First-principles data

When a dilute Ga solute in SrPd2Sb2 (space group P4/nmm) is calculated with DFT-r2SCAN (remark: it replaces Sb), the enthalpy of solution at saturation is 0.23 eV and the change in volume on solute incorporation is -9.8 Å³ per solute atom.

We ran DFT-r2SCAN on the dilute limit of Pd doping in C40 TaSi2 (remark: it replaces Si) and found that its enthalpy of solution at saturation is 1.48 eV and its change in volume on solute incorporation is 5.3 Å³ per solute atom.

When a dilute Ga solute in ε-FeSi (space group P213) is calculated with DFT-r2SCAN (remark: it replaces Si), the enthalpy of solution at saturation is 0.58 eV and the change in volume on solute incorporation is 4.2 Å³ per solute atom.

We ran DFT-r2SCAN on the dilute limit of Ta doping in L10 FePt (space group P4/mmm) (remark: it replaces Fe) and found that its enthalpy of solution at saturation is 0.08 eV, its change in volume on solute incorporation is 4.6 Å³ per solute atom and its magnetic moment m of the solute is -0.3 μB.

When the dilute limit of Si doping in cubic NbN is calculated with DFT-r2SCAN (remark: it replaces Nb), the enthalpy of solution at saturation is 1.40 eV and the change in volume on solute incorporation is -4.7 Å³ per solute atom.

When a dilute Mg solute in Cu3AsSe4 (space group I-42m) is calculated with DFT-r2SCAN (remark: it replaces As), the enthalpy of solution at saturation is 0.43 eV and the change in volume on solute incorporation is 0.3 Å³ per solute atom.

When the dilute limit of Ga doping in cobalt aluminum silicide Co2AlSi2 (space group P-3m1) is calculated with DFT-r2SCAN (remark: it replaces Al), the enthalpy of solution at saturation is 0.30 eV and the change in volume on solute incorporation is 0.5 Å³ per solute atom.

When the dilute limit of Zn doping in barium niobium oxide Ba2Nb5O9 (space group P4/mmm) is calculated with DFT-r2SCAN (remark: it replaces Nb), the enthalpy of solution at saturation is 1.47 eV and the change in volume on solute incorporation is -1.4 Å³ per solute atom.

We ran DFT-r2SCAN on dilute magnesium on the titanium site in AlB2-type TiB2 and found that its enthalpy of solution at saturation is 0.37 eV and its change in volume on solute incorporation is 1.9 Å³ per solute atom.

We ran DFT-r2SCAN on a dilute Al solute in MgNi2Sn (space group Fm-3m) (remark: it replaces Sn) and found that its enthalpy of solution at saturation is 0.51 eV and its change in volume on solute incorporation is -6.5 Å³ per solute atom.

We ran DFT-r2SCAN on the dilute limit of S doping in magnesium palladium phosphide MgPd5P (space group P4/mmm) (remark: it replaces P) and found that its enthalpy of solution at saturation is 0.20 eV and its change in volume on solute incorporation is 1.0 Å³ per solute atom.